Calculated properties

| compound | space group | case | theory | remark | result |
|---|---|---|---|---|---|
| Fe$_3$CoNi$_2$ | P4/mmm, no. 123 | - | DFT (PBEsol) | - | minimum optical phonon frequency ω$_{min}$ at the Γ point (imaginary modes negative) 111.5 1/cm |
| VCrMnSi | F$\bar{4}$3m, no. 216 | - | DFT (r2SCAN) | - | formation energy from the elements -0.36 eV/atom |
| MgTaCo$_2$ | Fm$\bar{3}$m, no. 225 | - | N12 | - | theoretical electronic band gap 0.00 eV |
| CoSn(0001)/rhombohedral LaAlO$_3$(0001) stack | - | - | r²SCAN+rVV10 with HSE06 band edges | this method failed a lab check: a barrier's change between two metals on one substrate | Schottky barrier height for electrons 1.13 eV; Schottky barrier height for holes 4.11 eV |
| CrGeTe$_3$ | R$\bar{3}$, no. 148 | T = 600 K | r²SCAN+rVV10 | - | κ-weighted median phonon group velocity for transport along the most conductive direction 1.7 km/s; median lifetime of heat-carrying phonons along the direction of highest thermal conductivity 21 ps |
| Ba2CaAg2CuF14 | C2/c | - | DFT (r2SCAN) | - | electron effective mass along the b axis 18 m0 |
| Y$_6$CSe$_3$S$_2$ | C2/m, no. 12 | - | DFT (r2SCAN) | - | centroid of the occupied S 3p PDOS (E$_F$ = 0) -5.51 eV |
| LiF3 | R-3m | - | WC | doubtful: it relaxed to a cell whose proportions differ from the given one's by over 8% | formation energy from the elements -1.22 eV/atom |